DFT (r2SCAN) predicts that GdZn2Al2 (I4/mmm, #139) has a lowest optical phonon at the zone centre (negative if imaginary) of 91.41 cm⁻¹.
WC gives AgAu2InBi2 (P-4m2) a lowest optical phonon at the zone centre (negative if imaginary) of 29.98 cm⁻¹.
DFT (r2SCAN) predicts that KMg2Cd2P3 (R-3m) has a lowest optical phonon at the zone centre (negative if imaginary) of 53.18 cm⁻¹.
DFT (PBEsol) gives Cu2GeTe3 (Imm2, #44) a lowest optical phonon at the zone centre (negative if imaginary) of 46.15 cm⁻¹.
hybrid DFT (HSE06) gives InAl4As2Sb3 (Cm) (-2% uniaxial strain along [010]) a lowest optical phonon at the zone centre (negative if imaginary) of 45.19 cm⁻¹.
MACE-MPA-0 (machine-learned potential) gives EuCuGe3 (I4mm) a lowest optical phonon at the zone centre (negative if imaginary) of 60.91 cm⁻¹.
r2SCAN+D4 gives Rb2CaZnF6 (Fm-3m) a lowest optical phonon at the zone centre (negative if imaginary) of 73.18 cm⁻¹, a mean electronic relative permittivity of 2.218, a long-wavelength refractive index (mean over directions) of 1.489 and a birefringence (extraordinary less ordinary index) of 0.000.
PET-OMat-S (machine-learned potential) predicts that LaLu4AgS8 (R3m) has a lowest optical phonon at the zone centre (negative if imaginary) of 41.40 cm⁻¹.
DFT (PBEsol) predicts that Ba2Sn3O8 (C2/m, #12) (-1.5% (001) biaxial strain) has a lowest optical phonon at the zone centre (negative if imaginary) of 90.57 cm⁻¹.
PBEsol+U predicts that Au2HgSiTe4 (I-42m) has a lowest optical phonon at the zone centre (negative if imaginary) of 16.33 cm⁻¹.
DFT (r2SCAN) predicts that CoInO4 (P21/c, #14) has a lowest optical phonon at the zone centre (negative if imaginary) of 93.40 cm⁻¹.
DFT (r2SCAN) gives LaYO4 (P1, #1) ((010)-plane biaxial strain: +4.5%, cell clamped out of plane) a lowest optical phonon at the zone centre (negative if imaginary) of 93.27 cm⁻¹, a mean electronic relative permittivity of 3.869 and a long-wavelength refractive index (mean over directions) of 1.967.